Ba3 Cd1 O9 Ta2 (P-3m1, #164) / PET-MAD-S 1.6+D3(BJ) (machine-learned potential) / volume per atom: 14.4 Å^3/atom
F3 Na1 V1 (Pnma, #62) / r²SCAN+U / volume per atom: 12.2 Å^3/atom
Be1 Si1 Th1 (P63/mmc, #194) / DFT (r2SCAN) / volume per atom: 19.1 Å^3/atom
Sn2SiS2Se4 (P3m1) / rVV10 / volume per atom: 24.3 Å^3/atom
Mo3S2Te4 (P3m1) / DFT (LDA) / volume per atom: 21.5 Å^3/atom
Ag1 Ge2 Sb1 Te4 (R-3m, #166) / DFT (r2SCAN) / volume per atom: 27.8 Å^3/atom
C2 N4 Si5 (P63cm, #185) / hybrid DFT (HSE06) / volume per atom: 10.7 Å^3/atom
Rh1 Zn1 Zr1 (P4/nmm, #129) / DFT (r2SCAN) / volume per atom: 16.4 Å^3/atom
Br3 Cs1 Rb2 (P-3m1, #164) / PET-MAD-S 1.6 (machine-learned potential) / volume per atom: 44.0 Å^3/atom
Al1 Rh1 Zn2 (Fm-3m, #225) / DFT (r2SCAN) / volume per atom: 13.7 Å^3/atom
F1 H2 K3 (Immm, #71), at a pressure of 1.5 GPa / DFT (LDA) / volume per atom: 17.8 Å^3/atom
Cu1 La2 Li1 Zn4 (Amm2, #38) / vdW-DF2 / volume per atom: 22.2 Å^3/atom